DFT results

* Ba1 Cu1 Ga2 Ir1 in P4/mmm, No. 123: r²SCAN formation energy from the elements -0.42 eV atom⁻¹
* Co1 Cu1 Mg6 O8 in P4/mmm, No. 123: r2SCAN+U spontaneous magnetization 0.078 T, electron spin polarisation at εF -99 %
* Al3 Cu6 Sr2 in R-3c, No. 167: r²SCAN ε″ (interband, 3 eV) 10, ε″ (interband, 5 eV) 4.4
* Ag3 Cs1 La2 S5 in Cmcm, No. 63: r2SCAN+rVV10 CBM effective mass 0.34 mₑ